| Formula | Space group | Theory | Absorption threshold for vertical transitions at α = 1 μm⁻¹ [eV] | Theoretical absorption onset relative to the band gap [eV] | Absorption threshold for vertical transitions at α = 10 μm⁻¹ [eV] | Direct absorption coefficient at 589 nm [per μm] | Ideal solar cell efficiency for a 0.5 μm thick absorber with direct absorption only [%] |
|---|---|---|---|---|---|---|---|
| ZnGa2VO6 | C2/c | r2SCAN+U shifted to the HSE06 gap | 2.96 | 0.02 | 4.82 | 0.00 | 4.3 |
| KTlBe2F8 | C2/m | r2SCAN shifted to the HSE06 gap | 5.32 | 0.18 | 5.94 | 0.00 | 0.0 |
| Ra2PbThO6 | R-3 | r2SCAN shifted to the HSE06 gap + spin-orbit coupling | 4.28 | 0.89 | 4.28 | 0.00 | 0.0 |
| Rb3ScV2O8 | P-3m1 | r2SCAN shifted to the HSE06 gap | 4.84 | 0.12 | 5.21 | 0.00 | 0.0 |
| GdCrBr6 | C2 | r2SCAN+U+rVV10 shifted to the HSE06 gap | 3.31 | 0.28 | 3.47 | 0.00 | 2.0 |
| Rb4BrCl3 | Cmmm | r2SCAN+rVV10 shifted to the HSE06 gap | 5.98 | 0.09 | 6.87 | 0.00 | 0.0 |
| Ba2SrY2Cu2PtO10 | C2/m | r2SCAN shifted to the HSE06 gap | 3.68 | 0.13 | 3.71 | 0.00 | 0.4 |
| ThS2Br2 | P-1 | r2SCAN+rVV10 shifted to the HSE06 gap | 3.35 | 0.20 | 4.22 | 0.00 | 1.1 |